Calculated properties

## Fe$_{3}$AlH in Pm-3m
DFT-r2SCAN results
crystal density: 6.40 g/cc
cohesive energy of the solid: 4.10 eV atom⁻¹
DOS at E$_{F}$: 0.449 per eV per atom

## SrMgGe in Pnma
r²SCAN+rVV10 results
V/N: 25 Å^3/atom

## Pt$_{3}$Ga$_{2}$Si$_{4}$ in P-3m1
DFT-r2SCAN results
V/N: 16 Å^3/atom

## MgZnSe2 in P3m1, -0.5% biaxial strain in the (0001) plane
SevenNet-l3i5 (machine-learned potential) results
V/N: 25 Å^3/atom